Simulation summary

Ca4C3 (space group P-1) / r2SCAN (remark: the magnetic order is undecided) / magnetic moment 0.47 μB/formula unit
Ca2Cu4GaSi3 (space group P4mm) / r2SCAN / total magnetic moment 0.00 μB/formula unit
LiTaMnH6 (space group F-43m) / r2SCAN / total magnetic moment 1.00 μB per formula unit
LiCoFe4O8 (space group Cm) / r²SCAN+U / total spin moment per formula unit 14.0 μB
Li2CaSi (space group Fm-3m) / r2SCAN / magnetic moment per formula unit 0.00 μB
MgNi3O4 (space group R-3m) / PW91 / net moment 0.00 μB/formula unit
PbBi2Nb2O9 (space group Cmc21) / HSE06 / net magnetic moment 0.00 μB/formula unit
Ta9Si4B (space group Fmmm) / r2SCAN / magnetic moment 0.00 μB/formula unit
TiO2 (space group P42/n) / r2SCAN / net magnetic moment 0.00 μB/formula unit
Ca3Sc2Si3O12 (space group Ia-3d) / r2SCAN / net moment per formula unit 0.00 μB
CaBeSi (space group P63/mmc) / r2SCAN / total spin moment 0.00 μB/formula unit
BaRh2 (space group P4332) / PBEsol / total magnetic moment 0.00 μB/formula unit
Be2SiO4 (space group Pnnm) / r2SCAN / net moment 0.00 μB/formula unit
Ba3Ca2CuV3O13 (space group P63/m) / r2SCAN / net magnetic moment per formula unit 0.00 μB
MnCd3O4 (space group Pmmm) / r2SCAN / magnetic moment 0.00 μB/formula unit
Cs2AgAu (space group Fm-3m) / r²SCAN+rVV10 / total spin moment 0.00 μB per formula unit